Crystal & Space group & System & Method & Remark & Result \\
\hline
matlockite-type neodymium oxychloride & - & carbon-for-oxygen substitution & HSE06 & further charges may be stable; 4f levels left out & (4+/2+) defect level above the top of the valence band 2.33 eV; (4+/2+) defect level below the bottom of the conduction band 3.74 eV; (2+/1+) defect level above the top of the valence band 2.93 eV; (2+/1+) defect level below the bottom of the conduction band 3.14 eV; (1+/1−) defect level above the top of the valence band 3.43 eV; (1+/1−) defect level below the bottom of the conduction band 2.64 eV \\
ordered Sc0.25Ga0.75N & Cm & vacant scandium site & r²SCAN with HSE06 band edges & further charges may be stable & (0/1−) defect level above the top of the valence band 1.83 eV; (0/1−) defect level below the bottom of the conduction band 1.56 eV; (1−/2−) defect level above the top of the valence band 2.20 eV; (1−/2−) defect level below the bottom of the conduction band 1.19 eV; (2−/3−) defect level above the top of the valence band 2.54 eV; (2−/3−) defect level below the bottom of the conduction band 0.85 eV \\
SrSc2(SeO3)4 & P-1 & vacant oxygen site, site 2i at 0.15 0.65 0.9 & DD-RSH-CAM & - & (2+/1+) defect level above the top of the valence band 2.88 eV; (2+/1+) defect level below the bottom of the conduction band 4.55 eV; (1+/0) defect level above the top of the valence band 3.67 eV; (1+/0) defect level below the bottom of the conduction band 3.75 eV \\
sphalerite-type cadmium selenide & - & samarium-for-cadmium substitution & HSE06 & further charges may be stable; 4f levels left out & (1+/0) defect level above the top of the valence band 1.51 eV; (1+/0) defect level below the bottom of the conduction band 0.01 eV \\